huntite-type HoAl3(BO3)4, hole-type charge carriers; HSE06 hybrid DFT (remark: The holes are so heavy that they may hop rather than move in bands, which the calculation assumes); largest ratio of power factor to scattering time at 300 K 3.6 ×10¹⁰ W/(m K² s); largest ratio of power factor to scattering time at 600 K 7.0 ×10¹⁰ W/(m K² s); largest ratio of power factor to scattering time at 900 K 11 ×10¹⁰ W/(m K² s)
BaMgGaSn2 in I-4m2; r2SCAN meta-GGA; lattice constant a 4.734 Å; c lattice constant 12.77 Å; density ρ 5.440 g cm⁻³; nearest-neighbor distance averaged over all atoms 3.048 Å
Si3Ge (112) [diamond structure (110)] covered by TlSbTe2 (10-14); r2SCAN+rVV10 with HSE06 band edges; valence band offset of TlSbTe2 with respect to Si3Ge 0.0278 eV; conduction band offset of TlSbTe2 with respect to Si3Ge -0.686 eV
La3RuZn2 in P4/mmm; vdW-DF-cx; V/N 24.2 Å^3/atom
Ca(NH3)(H5BN)2 in P2_1/c; r2SCAN+rVV10; conduction-band effective mass along the bc-plane normal 1.1 m_e; effective mass of electrons along the crystallographic b axis 1.1 m_e; electron effective mass along the c axis 6.8 m_e
YInAl in P-6m2; r2SCAN meta-GGA; yttrium electric field gradient (Vzz) -4.34 ×10²¹ V/m²; EFG asymmetry parameter η at the Y site 0.00; indium electric field gradient (Vzz) 8.65 ×10²¹ V/m²; EFG asymmetry parameter η at the In site 0.00; absolute value of the nuclear quadrupole coupling constant of indium 161 MHz; highest In NQR frequency 26.9 MHz
stranskiite (CuZn2(AsO4)2), at 600 kelvin; r2SCAN meta-GGA; cubic anharmonic force as a percentage of the harmonic force at classical thermal displacements 23; percentage contribution of four-phonon processes to the scattering of heat-carrying phonons 15; off-diagonal contribution to lattice thermal conductivity in percent 16
Sc5HfC4 in C2/m, (1 0 0) surface; the study of adsorption in BEEF-vdW (on RPBE's structures); BEEF-vdW ensemble uncertainty in the O adsorption energy 0.56 eV
Pb2Te2O7 in Cm; r2SCAN meta-GGA; average Pb Bader charge 1.49 e; average Te Bader charge 2.79 e; average O Bader charge -1.22 e
Tl2CuAsCl6 in Fm-3m; r2SCAN meta-GGA; density of states effective mass for electrons 0.96 m_e; Nc at 300 K 2.4e+19 cm^-3; gap to the next-higher conduction band 2.00 eV; mh 0.49 m_e; density of states effective mass of holes 1.2 m_e; effective density of states in the valence band at 300 K 3.4e+19 cm^-3
Sr2AgZnF8 in P-1; r2SCAN meta-GGA; C11 73.1 GPa; C12 38.5 GPa; C13 38.2 GPa; C22 104 GPa; C23 37.2 GPa; C33 73.7 GPa
RbMnO4 in Pnma, n-type carriers; r2SCAN + SOC (remark: The electrons are so heavy that they may hop rather than move in bands, which the calculation assumes); thermopower at 600 K for a doping level of 1e+18 cm⁻³ -821 μV K⁻¹; thermopower at 600 K for a doping level of 1e+19 cm⁻³ -622 μV K⁻¹; thermopower at 600 K for a doping level of 1e+20 cm⁻³ -424 μV K⁻¹; thermopower at 600 K for a doping level of 1e+21 cm⁻³ -230 μV K⁻¹
AgBi2RuO8 in Cmmm; r2SCAN meta-GGA; mean on-site force constant Φii of Ag 214 N/m; mean on-site force constant Φii of Bi 271 N/m; mean on-site force constant Φii of Ru 415 N/m; mean on-site force constant Φii of O 148 N/m
C4H4BaO6 in P2_1/c; r2SCAN+rVV10 shifted to the HSE06 gap; static index of refraction (electronic only) 1.67; electronic contribution to the dielectric constant 2.78; real refractive index (589 nm) 1.68; static electronic birefringence 0.060; 589 nm birefringence 0.063; Abbe value 62
SrCa2Rh in Cmcm; r2SCAN meta-GGA; average Sr Bader charge 1.05 e; average Ca Bader charge 0.91 e; average Rh Bader charge -2.86 e
AgVAsO6 in C2/c, at 600 kelvin; r2SCAN meta-GGA; median heat-carrier MFP 14 nm; v_median of heat-carrying phonons 2.8 km/s; thermal-conductivity-weighted median phonon lifetime 4.9 ps